Simulation summary

| compound | space group | case | theory | remark | result |
|---|---|---|---|---|---|
| Ba4Sb2O (001) covered by SmRh (100) | - | - | r2SCAN+rVV10 with HSE06 band edges | this method failed a lab check: a barrier's change between two metals on one substrate; 4f levels left out | electron barrier 0.20 eV; hole barrier 0.76 eV |
| Zr5TaRu8Ga2 | P2/m, monoclinic | +2.4% biaxial strain in (100), no Poisson relaxation | DFT-HSE06 | - | calculated band gap 0.0 eV |
| Ti5MoMn6 | Immm, orthorhombic | - | r2SCAN + spin-orbit coupling | - | spin magnetisation 0.23 T |
| Bi2ZnFeO6 | R3, rhombohedral | - | r2SCAN+U | - | formation energy -1.4 eV per atom |
| Na3IrO4 | Cmmm, orthorhombic | at T = 300 K | DFT-r2SCAN | - | cubic forces at classical thermal displacements percent of harmonic 20; four phonon percent of heat carrying phonons scattering 18; tunnelling percent of conductivity 3 |
| HfVBr6 | P-31m, trigonal | - | PET-OMat-S+D3(BJ) (machine-learned potential) | - | bulk modulus 14 GPa |
| ordered In0.25Al0.75P0.25Sb0.75 | R3m, rhombohedral | -2% [11-20] uniaxial strain | DFT-HSE06 | - | volume 28 Å³ per atom |
| RaPbSi2O6 | Cmcm, orthorhombic | - | DFT-r2SCAN | - | electron density of states mass 1.3 m_e; effective density of conduction states at 300 K 3.8e+19 per cm³; distance to the next conduction band 0.28 eV; hole mass 3.5 m_e; hole density of states mass 8.4 m_e; effective density of valence states at 300 K 6.1e+20 per cm³ |